First-principles data

PBEsol, quasi-harmonic to first order gives wurtzite BeO a mean linear thermal expansion at 300 K by PBEsol of 4.9 10⁻⁶/K, a mean linear thermal expansion from 300 to 1000 K by PBEsol of 8.2 10⁻⁶/K and a mean Grüneisen parameter at 300 K by PBEsol of 0.97. When it is measured, the linear thermal expansion coefficient is 8.9 10⁻⁶/K (ceramic, 293 to 1273 K) and the Grüneisen parameter is 1.27.
r²SCAN gives K2AgCoF6 (space group Fm-3m) a volume of 14.5 Å³ per atom.
r²SCAN gives delta-AuSn (space group P63/mmc) a resistivity times mean free path, ρλ (in the basal plane) of 10.48 10⁻¹⁶ Ω m² and a resistivity times mean free path, ρλ (along c) of 12.05 10⁻¹⁶ Ω m².
r²SCAN predicts that CrPb2 (space group P6222) has a density of states within about 0.2 eV of the Fermi level of 0.501 states/eV per atom, a spin polarisation near the Fermi level of 7.92 % and a largest spin moment on one atom of 4.129 μB.
G0W0 from r²SCAN predicts that LiLuC (space group F-43m) (start: r²SCAN) has a least direct gap by G0W0 from r2SCAN of 1.41 eV and an excess of the least direct gap over the band gap by G0W0 from r2SCAN of 0.00 eV.
GGA-PBE predicts that Ag Σ5(210) with two C has a boundary energy of -1.16 J/m², a work of separation of 0.972 J/m², a segregation energy of the least bound solute of -3.45 eV and a boundary expansion of 0.796 Å.
r²SCAN+U gives Li5V3O8 (space group P212121) a computed band gap of 0.94 eV.
r²SCAN predicts that TiMoC (space group P3m1) has a formation energy of -0.56 eV per atom.
r²SCAN+rVV10 predicts that ordered Mg0.5Hg0.5Se (space group I-42d) has a formation energy of -0.83 eV per atom.
r²SCAN predicts that L12 NbRu3 (-1.6% biaxial strain parallel to (001)) has a lowest optical phonon at the zone centre (negative if imaginary) of 138.6 cm⁻¹.
r²SCAN+rVV10 gives Cs2KRhCl6 (space group Fm-3m) a net magnetic moment of 0.00 μB per atom.
r²SCAN gives ThRe2Si2 (space group Imma) a density of 12.24 g/cm³, an energy above competing phases of -16 meV/atom, a cohesive energy of 6.68 eV/atom and a states at Fermi level of 0.39 per eV per atom.